First-principles data

ErTlSe2 [R-3m]; r2SCAN; cell volume V (hexagonal axes): 344.0 Å³; number of formula units Z: 3; volume per atom: 28.67 Å³
RuCo4Al5 [P4/mmm]; PBEsol; cell volume V (10 atoms): 116.8 Å³; volume per atom: 11.68 Å³
Pb3Ge5 [P3m1]; PET-OMat-S (machine-learned potential); cell volume V: 247.5 Å³; number of atoms in the cell: 8
Cu15Au4Ga [P4/mmm]; r2SCAN; cell volume V: 256.4 Å³; number of atoms in the cell: 20
barium hexafluorostannate [R-3, #148]; r2SCAN; cell volume V (hexagonal axes): 350.9 Å³; number of atoms in the cell: 24
TaWSi [P-62m]; PET-OMat-S (machine-learned potential); cell volume V: 139.7 Å³; number of atoms in the cell: 9; volume per atom: 15.52 Å³
HP3-silicon disulfide; HSE06+D3; cell volume V: 249.6 Å³; number of formula units Z: 4; volume per atom: 20.80 Å³
Ni2TeO6 [P42/mnm]; PBE; cell volume V: 184.8 Å³; number of formula units Z: 2
TiNiCu [I4mm]; r2SCAN; cell volume V: 75.72 Å³; number of atoms in the cell: 6; volume per atom: 12.62 Å³
CSi3 [P-4m2, #115]; r2SCAN; cell volume V (Z = 1): 58.80 Å³
cobalt phosphoselenide [Pbca, #61]; r2SCAN; cell volume V: 352.8 Å³; number of formula units Z: 8
ullmannite-type PdSbS [P213, #198]; PET-OMAD-S (machine-learned potential); cell volume V: 234.1 Å³; number of formula units Z: 4
WMo2S5Te [Cm, #8]; LDA; cell volume V (Z = 2): 333.0 Å³
PbGe2Si5 [Pmm2]; r2SCAN; cell volume V (8 atoms): 182.3 Å³
rutile-type magnesium hydride; PET-OMat-S (machine-learned potential); cell volume V (6 atoms): 61.31 Å³
zircon-type ScAsO4 [I41/amd]; r2SCAN+rVV10; cell volume V: 274.6 Å³; number of formula units Z: 4